Calculated properties

* Si3O5(O2) (P1): DFT-r2SCAN total magnetic moment 0.00 μB/formula unit
* NbMnRuIr (F-43m): DFT-r2SCAN magnetic moment per formula unit 4.89 μB
* awaruite (FeNi3): revPBE net moment per formula unit 4.89 μB
* CsDyRh4Ge4 (P4/mmm): DFT-r2SCAN (remark: 4f moments left out) net moment 0.00 μB/formula unit
* LiRuB (Pbcm): DFT-r2SCAN total magnetic moment 0.00 μB per formula unit
* TiNb3Sn2C2 (P3m1): DFT-r2SCAN net magnetic moment 0.00 μB per formula unit
* Fe15Ni (Pm-3m): DFT-r2SCAN total spin moment 40.43 μB per formula unit
* CoPdNi (P3m1): DFT-PBE (remark: another spin order may be lower) total magnetic moment per formula unit 2.81 μB
* Rb3VO4 (I-43m): DFT-r2SCAN total spin moment 0.00 μB/formula unit
* SrFeO3 (C2/m): r2SCAN+U total magnetic moment per formula unit 0.00 μB
* Sr3CoPtO6 (Cc): DFT-r2SCAN (remark: another spin order may be lower) magnetic moment per formula unit 3.00 μB
* PtNi5 (P-6m2): DFT-HSE06 (remark: doubtful: the cell isn't fully relaxed; another spin order may be lower) total magnetic moment per formula unit 5.32 μB
* Fe2Pb (P63/mmc): DFT (LDA) (remark: another spin order may be lower) magnetic moment per formula unit 4.41 μB
* perovskite KNiF3: revPBE+D3 (remark: in its own antiferromagnetic order) total spin moment 0.00 μB/formula unit
* Zn4B6O12Te (I-43m): DFT-r2SCAN magnetic moment 0.00 μB/formula unit
* BAsO3Se (C2/m): r2SCAN+rVV10 magnetic moment 0.00 μB per formula unit
* RaMn(PO4)F2 (P21/c): r2SCAN+U net moment per formula unit 0.00 μB
* CoGaGe2 (Cmcm): DFT-r2SCAN net moment per formula unit 0.00 μB
* HfO2 (C2/c): DFT-HSE06 magnetic moment per formula unit 0.00 μB
* SrAg2Br4 (I4/mmm): DFT-r2SCAN magnetic moment per formula unit 0.00 μB
* MnSb2 (Pnnm): DFT-HSE06 (remark: doubtful: it relaxed to a cell whose proportions differ from the given one's by over 8%; other calculations of this phase find no net moment) magnetic moment 4.60 μB per formula unit
* Ni3InC (Cmcm): DFT-r2SCAN net moment per formula unit 0.00 μB
* NaPbVO4 (Pnma): DFT-r2SCAN total spin moment 0.00 μB/formula unit
* Cd3SiO4F2 (Cmc21): DFT-HSE06 net moment per formula unit 0.00 μB
* VH2 (I4/mmm): DFT-r2SCAN total magnetic moment per formula unit 0.00 μB
* MnIr2Ga (P4/mmm): DFT-r2SCAN (remark: other calculations of this phase find no net moment) magnetic moment per formula unit 4.01 μB
* Cu3OCl (P213): r2SCAN+rVV10 net moment per formula unit 0.00 μB
* C2H12F6N2O6P2U2 (P-1): r2SCAN+rVV10 net magnetic moment 2.00 μB per formula unit
* Y3Co8Ni (R-3m): DFT-r2SCAN net magnetic moment per f.u. 11.21 μB
* Ca2TaTe4 (P-1): DFT-r2SCAN magnetic moment per formula unit 0.00 μB
* Li4Y3BiF16 (P-4): DFT-r2SCAN magnetic moment 0.00 μB per formula unit
* NaCa2Zn4N4F (P21/m): DFT-r2SCAN net magnetisation 0.00 μB per formula unit